Zn migration by the interstitial mechanism in BN (zinc-blende, charge 0) was studied in RPA+ on HSE06's orbitals (remark: At the highest saddle the closed shell isn't the lowest electronic state; this method missed its lab check), where its E_mig for diffusion in three dimensions equals 4.42 eV.
Within HSE06 with spin–orbit coupling, electrons in BaMg5Si3 in Cmcm is found to have a (S²σ/τ)_max at T = 300 K of 9.3 ×10¹⁰ W/(m K² s), a (S²σ/τ)_max at T = 600 K of 26 ×10¹⁰ W/(m K² s) and a (S²σ/τ)_max at T = 900 K of 42 ×10¹⁰ W/(m K² s).
InAlF6 in R-3 was studied in r2SCAN meta-GGA, where its average volume per atom equals 12.5 A^3/atom.
yttrium orthotantalate in No. 115 was studied in WC, where its directional harmonic mean hole mass ⟨1/mh*⟩⁻¹ equals 1.362 mₑ.
Within MACE-MPA-0 (machine-learned potential), a cadmium atom occupying an indium lattice site (CdIn) (8-fold site) in La3Zn8In3 in No. 12 (1 of 6 replaced) is found to have a substitution energy of 0.14 eV.
Cr2Mn3Al in P4/mmm was studied in HSE06 hybrid DFT, where its elastic stiffness constant C33 equals 479.1 GPa, its elastic stiffness constant C44 equals 164.4 GPa, its polycrystalline Poisson's ratio ν (Hill average) equals 0.222, its longitudinal acoustic velocity (polycrystalline average) equals 8.211 km/s, its transverse acoustic velocity vT in polycrystalline form equals 4.907 km/s and its Debye temperature from elastic wave velocities equals 725.8 K.
HfW2(110) (Fd-3m) on top of Ga7Te10(01-12) (R32) was studied in r²SCAN+rVV10 with HSE06 band edges (remark: this method failed a lab check: a barrier's change between two metals on one substrate), where its φBn equals 0.92 eV and its φBp equals 0.57 eV.
NbAuAg in No. 67 was studied in HSE06 hybrid DFT, where its electronic DOS in a window of about ±0.2 eV centered on the Fermi energy equals 0.271 states/eV per atom.
Within r²SCAN+rVV10, the (211) facet of PdSiTe2 in No. 122 is found to have an E_surf of 0.24 J m⁻².
Y2Rh2Au in No. 127 was studied in r2SCAN meta-GGA, where its electric field gradient (EFG) Vzz at yttrium nuclei equals -7.11 ×10²¹ V/m², its asymmetry parameter of the electric field gradient at Y equals 0.50, its electric field gradient (EFG) Vzz at rhodium nuclei equals 11.4 ×10²¹ V/m² and its asymmetry parameter of the electric field gradient at Rh equals 0.42.
Within r2SCAN meta-GGA, Zn3Se2S in No. 9 is found to have an elastic constant C11 of 120 GPa, an elastic constant C12 of 48.3 GPa, an elastic constant C13 of 39.9 GPa, an elastic constant C22 of 120 GPa, an elastic constant C23 of 40.2 GPa and an elastic constant C33 of 128 GPa.
largely disordered Sc3Al on amorphous HfO2 with 2 O/nm² between them was studied in r2SCAN meta-GGA (remark: a learned potential made the glass), where its vacuum work function of the separated metal slab equals 3.196 eV and its rigid work of separation equals 3.987 J m⁻².
IrB3 in No. 187 was studied in r2SCAN meta-GGA (remark: metallic, and in good metals electrons carry most of the heat), where its electronic thermal conductivity from the Wiedemann–Franz law at 300 K equals 44 W/m-K, its B/G ratio equals 2.28, its longitudinal sound velocity vL equals 6.62 km/s, its transverse elastic wave velocity vt equals 3.48 km/s, its average acoustic velocity equals 3.89 km/s, its Debye temperature equals 568 K and its κ_min equals 1.8 W/m-K.
Ba3Y2O5F2 in I4/mmm was studied in r2SCAN meta-GGA, where its elastic constant C11 equals 150 GPa, its elastic constant C12 equals 70.5 GPa, its elastic constant C13 equals 58.8 GPa, its elastic constant C33 equals 152 GPa, its elastic constant C44 equals 27.7 GPa and its elastic constant C66 equals 52.4 GPa.
Within r2SCAN meta-GGA, BaCuF6 in P-1 is found to have an electron effective mass at 14° from [110] of 3.1 mₑ, an electron effective mass at 14° from [101] of 8.3 mₑ and an electron effective mass at 16° from [011] of 47 mₑ.
GaAl2N3 in I-4m2 (-3% uniaxial strain along [001]) was studied in DFT (PBEsol), where its average volume per atom equals 10.7 A^3/atom.
Within HSE06 hybrid DFT, LiGaPo2 in No. 122 is found to have a theoretical E_gap of 1.39 eV.
Within r2SCAN meta-GGA, BaMnS3 in No. 15 is found to have an elastic constant C11 of 83.6 GPa, an elastic constant C12 of 30.2 GPa, an elastic constant C13 of 23.2 GPa, an elastic constant C22 of 87.1 GPa, an elastic constant C23 of 23.2 GPa and an elastic constant C33 of 113 GPa.
Within r²SCAN shifted to the HSE06 gap, AgCu2PSe4 in I-42m is found to have a theoretical energy difference ΔE (absorption onset minus band gap) of 0.08 eV, an optical absorption edge at 10 μm⁻¹ (direct transitions only) of 1.99 eV, a coefficient of direct absorption for 589 nm light of 16 per μm and an ideal solar cell efficiency for a 0.5 μm thick absorber with direct absorption only of 30.7 %.
CaLaIr2Ga in No. 44 was studied in r2SCAN meta-GGA, where its size of the La NMR quadrupolar coupling CQ equals 63.9 MHz, its frequency of the uppermost La NQR line equals 13.4 MHz, its electric field gradient (EFG) Vzz at gallium nuclei equals 13.6 ×10²¹ V/m², its asymmetry parameter of the electric field gradient at Ga equals 0.40, its size of the Ga NMR quadrupolar coupling CQ equals 56.4 MHz and its frequency of the uppermost Ga NQR line equals 28.9 MHz.
Within HSE06 with spin–orbit coupling, electrons in Ca3SiO in Imma is found to have a (S²σ/τ)_max at T = 300 K of 4.9 ×10¹⁰ W/(m K² s), a (S²σ/τ)_max at T = 600 K of 13 ×10¹⁰ W/(m K² s) and a (S²σ/τ)_max at T = 900 K of 22 ×10¹⁰ W/(m K² s).
Within r2SCAN meta-GGA, TiMo3N4 in No. 221 is found to have a μ_0M_s of 0.074 T and a degree of spin polarisation at the Fermi energy of 3 %.
Cu3Ag in C2/m was studied in r2SCAN meta-GGA, where its interband contribution to ε2 at 0.5 eV equals 27, its interband contribution to ε2 at 0.75 eV equals 6.9, its interband contribution to ε2 at 1 eV equals 2.9, its interband contribution to ε2 at 1.25 eV equals 1.5, its interband contribution to ε2 at 1.5 eV equals 0.92 and its interband contribution to ε2 at 2 eV equals 5.7.
V3Al2C in No. 213 was studied in r2SCAN meta-GGA, where its intraband plasma frequency equals 2.05 eV, its square root of the mean-square Fermi velocity equals 1.95 ×10⁵ m/s and its product of electrical resistivity ρ and carrier mean free path λ equals 24.4 ×10⁻¹⁶ Ω m².